First-principles data

Formula; Symmetry; Method; Energy above hull [meV/atom]; Cohesive energy [eV/atom]; Density [g/cm³]
CaRuF6; R-3; r²SCAN; 0.0; 4.55; 3.54